First-principles data

Experimentally, RbMnCl3 (Pm-3m) has a Néel temperature of 112.5 K (cubic, high-pressure phase) and a Curie-Weiss temperature of -263 K (cubic, high-pressure phase). r2SCAN+U gives cubic perovskite rubidium manganese trichloride an AFM ordering temperature (T$_N$) of 91 K, a mean-field estimate of the ordering temperature of 132 K, a Weiss temperature of -165 K, a bandwidth of spin-wave excitations of 14 meV and a maximum spin-wave velocity of 6.0 km/s.
r2SCAN+U gives Ni$_2$FeGeO$_6$ in P1, triclinic an AFM ordering temperature (T$_N$) of 103 K, a mean-field estimate of the ordering temperature of 168 K, a Weiss temperature of 4.8 K, a bandwidth of spin-wave excitations of 131 meV, a maximum spin-wave velocity of 4.0 km/s and a magnon velocity (minimum) of 2.9 km/s.
r2SCAN+U predicts that NaMnBO$_3$ in C2/c, monoclinic has an AFM ordering temperature (T$_N$) of 50 K, a mean-field estimate of the ordering temperature of 130 K, a Weiss temperature of -150 K, a bandwidth of spin-wave excitations of 14 meV, a maximum spin-wave velocity of 5.7 km/s and a magnon velocity (minimum) of 1.0 km/s.
r2SCAN+U gives Li$_3$Ni$_2$F$_7$ in Cmc2$_1$, orthorhombic an AFM ordering temperature (T$_N$) of 35 K, a mean-field estimate of the ordering temperature of 64 K, a Weiss temperature of -64 K, a bandwidth of spin-wave excitations of 17 meV and a maximum spin-wave velocity of 6.0 km/s.